First-principles data

Formula  Symmetry  Case  Method  Remark  Result  expt.
O'3-NaNiO2  C2/m  +0.75% biaxial strain in the (001) plane  LDA+U  -  total magnetic moment per atom 0.25 μB/atom  -
LuTi2Ni4Pd5 (113)  P4/mmm  non-spin-polarized  r2SCAN  -  E_vac − EF 4.58 eV  -
cubanite (CuFe2S3)  -  -  r2SCAN  -  3d-projected electron count per Cu site in the occupied bands 9.7; band center ε_3d − E_VBM of occupied Cu states -1.92 eV; 3d-projected electron count per Fe site in the occupied bands 6.3; band center ε_3d − E_VBM of occupied Fe states -3.41 eV; 3p-projected electron count per S site in the occupied bands 4.9; band center ε_3p − E_VBM of occupied S states -3.81 eV  -
Zn2TiF8  C2/m  -  r2SCAN  -  vibrational Helmholtz energy A_vib at 50 K 53 meV atom⁻¹; vibrational Helmholtz energy A_vib at 100 K 51 meV atom⁻¹; vibrational Helmholtz energy A_vib at 200 K 39 meV atom⁻¹; vibrational Helmholtz energy A_vib at 298 K 18 meV atom⁻¹; vibrational Helmholtz energy A_vib at 600 K -83 meV atom⁻¹; vibrational Helmholtz energy A_vib at 1000 K -275 meV atom⁻¹  -
amorphous Si0.7Al0.22Ba0.08OxNy (N/(N+O) = 0.44)  -  -  r2SCAN  a learned potential made the glass  static dielectric constant ε0 7.977  -
interface between crystalline Nb3Ru and HfSiO4, with 4.5 O/nm² at the interface  -  -  r2SCAN with HSE06 band edges  a learned potential made the glass; doubtful  p-type SBH 4.316 eV  -
2H-MoSe2  -  -  r2SCAN and r2SCAN+rVV10  -  ε(0) 13.1  static permittivity = 17.8 (2H, in the basal plane, infrared reflectivity)
MgZrGaAl  Pmmm  -  r2SCAN  -  mean imaginary dielectric constant ε₂ due to interband transitions at wavelengths of 800 to 2500 nm 18  -
Cs3PaU2O9  P-3m1  -  r2SCAN  -  5p-projected electron count per Cs site in the occupied bands 5.9; band center ε_5p − E_VBM of occupied Cs states -7.49 eV; 6d-projected electron count per Pa site in the occupied bands 1.6; band center ε_6d − E_VBM of occupied Pa states -4.25 eV; 5f-projected electron count per Pa site in the occupied bands 1.5; band center ε_5f − E_VBM of occupied Pa states -2.97 eV  -
Ba5Bi2O2 (102)  P4/mmm  -  r2SCAN  may be polar  surface energy 0.55 J m⁻²  -
Ba2PtZrO6  Fm-3m  Zr monovacancy  r2SCAN with HSE06 band edges  further charges may be stable  E_ZPL (electron capture, initial charge -3) 2.12 eV; structural relaxation energy after a defect of charge -3 captures an electron 0.59 eV; mean energy of the phonons coupled to electron capture by a center of charge -3 75 meV; lower limit of the Huang-Rhys parameter for electron capture at q = -3 7.9; classical barrier for nonradiative electron capture in the -3 charge state 0.98 eV; peak photon energy emitted if electron capture by the -3 charge state is radiative 1.52 eV  -
Ni2Pd6Te  Cmmm  double counting: fixed, bands: r2scan, kelvin: 600  r2SCAN+DMFT at 600 K with a fixed double counting  -  magnetic-ion character at the poorer band edge in DMFT, set to 0 if gapless or if a wide band determines the gap 0.00 %  -
LaMn2  P4/nmm  -  r2SCAN+rVV10  -  density 5.85 g/cm^3; energy above the convex hull of competing phases 139 meV atom⁻¹; cohesive energy of the solid 3.58 eV per atom; DOS(EF) 1.51 per eV per atom  -
CsNa2As  Fm-3m  -  PBEsol  -  B0 21 GPa  -
NiRhPt2  P4/mmm  -  r2SCAN  -  CIELAB lightness 89; a* 1; b* (CIELAB color) 1; C* 2  -
Mn2GeTe4  Pnma  (101) surface  r2SCAN+rVV10  -  surface energy 0.49 J m⁻²  -